DFT results

Mg4SnGeSi2N8 (space group P1) was studied in GGA-PBEsol, where its conventional cell volume equals 187.0 Å³ and its number of formula units Z equals 1.
Within GGA-PBEsol, Mn3N (space group P-6m2, #187) is found to have a conventional cell volume of 35.80 Å³ and a number of formula units Z of 1.
Within HSE, YRu2Zn3 (space group P6/mmm, #191) is found to have a conventional cell volume of 99.18 Å³, a number of atoms in the cell of 6 and a volume per atom of 16.53 Å³.
NiSnSi2O7 (space group C2, #5) was studied in r2SCAN+U, where its conventional cell volume equals 246.0 Å³ and its number of atoms in the cell equals 22.
Within GGA-PBEsol, Li2LaYSe4 (space group P2/m, #10) is found to have a conventional cell volume of 188.6 Å³ and a number of formula units Z of 1.
Within MACE-MPA-0+D3(BJ) (machine-learned potential), Te2S (space group C2, #5) (remark: doubtful: this method may have relaxed the cell to another structure than the given one) is found to have a conventional cell volume (Z = 2) of 153.8 Å³ and a volume per atom of 25.64 Å³.
CuAlO2 (space group R3m, #160) was studied in GGA-PBE, where its conventional cell volume (hexagonal axes) equals 137.9 Å³ and its number of formula units Z equals 3.
ScAl3Te6 (space group R3, #146) was studied in SevenNet-l3i5 (machine-learned potential), where its conventional cell volume (hexagonal axes, 30 atoms) equals 841.0 Å³.
Within r2SCAN-L, tetragonal CsPb2Br5 is found to have a conventional cell volume of 1121 Å³ and a number of formula units Z of 4.
Within GGA-PBE, Ti2NbIr2Ni (space group Pmma, #51) is found to have a conventional cell volume of 179.2 Å³ and a number of atoms in the cell of 12.
GeSi2 (space group C2/m) was studied in Tersoff (force field), where its conventional cell volume equals 500.4 Å³ and its number of atoms in the cell equals 24.
KNa2In2As3 (space group P-4m2, #115) was studied in r²SCAN, where its conventional cell volume equals 216.6 Å³ and its number of formula units Z equals 1.
Within r²SCAN, Li2TlLuO4 (space group Pmc21, #26) is found to have a conventional cell volume of 191.8 Å³ and a number of atoms in the cell of 16.
Within GFN1-xTB (tight binding), Ga4BP5 (space group I-4, #82) is found to have a conventional cell volume (20 atoms) of 401.9 Å³ and a volume per atom of 20.10 Å³.
Within r2SCAN+rVV10, Cu (space group R-3m, #166) is found to have a conventional cell volume (hexagonal axes, 9 atoms) of 101.6 Å³.
RhRuAl (space group Fmmm, #69) was studied in GGA-PBEsol, where its conventional cell volume (24 atoms) equals 343.8 Å³ and its volume per atom equals 14.32 Å³.